DFT results

At the PBEsol level, ordered Ge1.5Si1.5N4 in #174 shows an elastic tensor component C33 of 471.1 GPa, an elastic tensor component C44 of 80.21 GPa, a polycrystalline Poisson's ratio ν (Hill average) of 0.299, a HV (empirical estimate) of 14.77 GPa, a longitudinal sound velocity vl (polycrystalline) of 8.878 km s⁻¹ and a transverse wave speed cT in a polycrystalline solid of 4.756 km s⁻¹.
According to r2SCAN+U, ZnNiAl4O8 in #160 has a square root of the per-axis mean-square displacement (MSD) of Zn at 298 K of 0.066 Å, a square root of the per-axis mean-square displacement (MSD) of Ni at 298 K of 0.069 Å, a square root of the per-axis mean-square displacement (MSD) of Al at 298 K of 0.061 Å and a square root of the per-axis mean-square displacement (MSD) of O at 298 K of 0.065 Å.